Calculated properties

Compound, Space group, Method, Result
RbPSe3, P3_121, r2SCAN+rVV10, cell volume 894.6 Å³; number of formula units Z 6
SiS2, P6322, r2SCAN+rVV10, cell volume 333.5 Å³; number of atoms in the cell 12
Rb3K3Se4Cl2, P-62m, HSEsol, cell volume (12 atoms) 427.3 Å³; volume per atom 35.61 Å³
CuGeAsSe, Pca2_1, r2SCAN meta-GGA, cell volume 347.8 Å³; number of formula units Z 4; volume per atom 21.74 Å³
Mo2S3Se, C2/m, MACE-MPA-0+D3(BJ) (machine-learned potential), cell volume (24 atoms) 439.6 Å³; volume per atom 18.32 Å³
Cd4Zn2SeS3Te2, C2, revPBE0, cell volume 659.4 Å³; number of atoms in the cell 24
AcWN3, R3c, r2SCAN meta-GGA, "cell volume (hexagonal axes, Z = 6) 407.4 Å³"
La2SnO2S3, Pnma, r2SCAN+rVV10, cell volume (32 atoms) 654.1 Å³